First-principles data

[HSE] MgFeCrO4 (P4122, #91): high-frequency dielectric constant = 4.19, index of refraction (n) = 2.05, linear birefringence = 0.001, electronic zero-frequency reflectivity R(0) = 0.118, electronic polarizability = 9.13 Å³ per formula unit
[r2SCAN with the coupling to phonons] Ti4C3O (R-3m, #166): γ (r2SCAN, with SOC correction if any) = 11.04 mJ/(mol K²)